{"formula": "Ni2In2SnSb", "sg": "P-4m2", "xc": "HISS", "cell volume [Å³]": 116.8, "number of atoms in the cell": 6, "volume per atom [Å³]": 19.46}
{"formula": "Mg4SnO5", "sg": "I4", "xc": "r²SCAN+rVV10", "cell volume [Å³]": 228.2, "number of formula units Z": 2}
{"formula": "Y3GaAlN5", "sg": "Cm", "xc": "MACE-MPA-0 (machine-learned potential)", "conventional cell volume (Z = 2) [Å³]": 257.9, "volume per atom [Å³]": 12.89}
{"formula": "Sn2Cd3SSe4", "sg": "Imm2", "xc": "r²SCANh", "cell volume V (20 atoms) [Å³]": 631.8, "volume per atom [Å³]": 31.59}
{"formula": "HfZr2SiC4", "sg": "P3m1", "xc": "PET-OMat-S (machine-learned potential)", "unit cell volume [Å³]": 119.7, "number of formula units Z": 1}
{"formula": "Cs2CdPbBr6", "sg": "Fm-3m", "xc": "PET-MAD-S 1.6 (machine-learned potential)", "volume of the unit cell [Å³]": 1509, "number of formula units Z": 4, "volume per atom [Å³]": 37.73}
{"formula": "AlB2-type titanium diboride", "sg": "P6/mmm", "xc": "PBEsol", "unit-cell volume (Z = 1) [Å³]": 25.15, "volume per atom [Å³]": 8.382}
{"formula": "SMoO6", "sg": "P4/mmm", "xc": "MACE-MPA-0 (machine-learned potential)", "unit cell volume (8 atoms) [Å³]": 94.86}
{"formula": "K2BaCdBiSb", "sg": "I2_12_12_1", "xc": "SevenNet-l3i5 (machine-learned potential)", "cell volume (24 atoms) [Å³]": 972.9, "volume per atom [Å³]": 40.54}
{"formula": "AsS", "sg": "P-3m1", "xc": "rev-vdW-DF2", "cell volume V (12 atoms) [Å³]": 247.8}
{"formula": "Cs2Rb2RuO4", "sg": "C2/m", "xc": "r2SCAN", "unit cell volume (Z = 2) [Å³]": 409.5, "volume per atom [Å³]": 22.75}
{"formula": "Ba4Sn2SeS7", "sg": "P1", "xc": "vdW-DF3-opt1", "cell volume [Å³]": 410.4, "number of formula units Z": 1}